Simulation summary

compound	symmetry	case	theory	result	experimental value
Cs$_{2}$SeCl$_{6}$	Fm-3m, #225	-	r2SCAN+rVV10	density 3.48 g/cm³; energy above competing phases -120 meV/atom; cohesive energy 2.80 eV/atom	-
Cd$_{2}$PbS$_{3}$	I-4m2, #119	-	PBEsol	density 5.255 g/cm³; mean distance to the nearest neighbour 2.584 Å; lattice constant a 4.241 Å; lattice constant c 18.55 Å; mean distance from the Pb site to its 4 nearest neighbours 2.812 Å	-
MnRh$_{2}$Bi	Fm-3m, #225	-	r2SCAN	density 11.72 g/cm³; energy above competing phases 106 meV/atom; cohesive energy 4.30 eV/atom; states at Fermi level 0.40 per eV per atom	-
VO	Cmcm, #63	-	r2SCAN+U	density 5.55 g/cm³	VO (Fm-3m): density = 5.6 g/cm³
K$_{2}$ZrS$_{3}$	Cmcm, #63	ISPIN = 1	r2SCAN	density 2.53 g/cm³; cohesive energy 4.43 eV/atom	-
AcI3	P63/m	-	r2SCAN+rVV10	density 6.03 g/cm³; energy above competing phases -307 meV/atom; cohesive energy 3.89 eV/atom	-
CoZnGe	Cmce, #64	-	r2SCAN	density 7.57 g/cm³; cohesive energy 3.18 eV/atom; states at Fermi level 0.797 per eV per atom	-
CoFeCl$_{4}$	Imma, #74	-	r2SCAN+rVV10	density 3.43 g/cm³; cohesive energy 3.64 eV/atom	-
BaCaGa4O8	Imm2	-	PBE	density 4.80 g/cm³; energy above competing phases -6 meV/atom; cohesive energy 5.02 eV/atom	-
Eu6PbSnO2	P4/mmm	-	r2SCAN	density 8.35 g/cm³; energy above competing phases 0 meV/atom; cohesive energy 4.20 eV/atom; states at Fermi level 0.43 per eV per atom	-
MnO(H$_{2}$AsO$_{4}$)(OH)	P2$_{1}$, #4	-	r2SCAN+rVV10	density 3.64 g/cm³; energy above competing phases 46 meV/atom; cohesive energy 4.15 eV/atom	-
Zr3Ni3Sb4	I-43d	-	r2SCAN	density 8.28 g/cm³; cohesive energy 4.84 eV/atom	-
YCuIn	P-62m, #189	-	r2SCAN	density 7.07 g/cm³; energy above competing phases -37 meV/atom; cohesive energy 3.97 eV/atom; states at Fermi level 0.37 per eV per atom	-
zincblende ZnS	-	under uniaxial strain of +1% in the [110] direction	PBEsol	density 4.206 g/cm³; mean distance to the nearest neighbour 2.318 Å; shortest distance from S to its first shell of neighbours 2.318 Å; longest distance from S to its first shell of neighbours 2.322 Å	unstrained ZnS (sphalerite, F-43m): density = 4 g/cm³ (specific gravity)
Sm$_{2}$O$_{2}$Te	I4/mmm, #139	-	r2SCAN	density 7.46 g/cm³; energy above competing phases -159 meV/atom	-
MnFe3N4	P-43m	-	r2SCAN	density 5.32 g/cm³; energy above competing phases 43 meV/atom; cohesive energy 4.76 eV/atom; states at Fermi level 0.32 per eV per atom	-
DyI3	R-3	-	rev-vdW-DF2	density 5.42 g/cm³; energy above competing phases -195 meV/atom	-
TlF	Pnma, #62	-	optB86b-vdW	density 8.57 g/cm³	TlF (Pbcm): density = 8.2 g/cm³
NaScO2	P63/mmc	-	r2SCAN	density 3.60 g/cm³; cohesive energy 5.59 eV/atom	-
Li2SiS3	Pna21	-	r2SCAN	density 1.96 g/cm³; energy above competing phases -11 meV/atom; cohesive energy 3.99 eV/atom	Li2SiS3 (equilibrium orthorhombic, Cmc21): density = 1.97 g/cm³ (calculated from lattice parameters)
H3OF	Cc	-	r2SCAN+rVV10	density 1.44 g/cm³; cohesive energy 3.48 eV/atom	-
MgMn$_{2}$N$_{2}$	C2/m, #12	-	r2SCAN+rVV10	density 5.20 g/cm³; energy above competing phases -8 meV/atom; cohesive energy 4.42 eV/atom; states at Fermi level 0.24 per eV per atom	-
TlAlAs2O6	R3	-	r2SCAN+rVV10	density 5.49 g/cm³; energy above competing phases 79 meV/atom; cohesive energy 4.67 eV/atom	-
SrNb$_{3}$O$_{6}$	P-62m, #189	-	r2SCAN	density 5.43 g/cm³; energy above competing phases 11 meV/atom; cohesive energy 6.68 eV/atom; states at Fermi level 0.17 per eV per atom	-